Computed values

MnPSe4 [C2/m] was studied in r2SCAN+rVV10, where its ΔHf equals -0.3 eV/atom.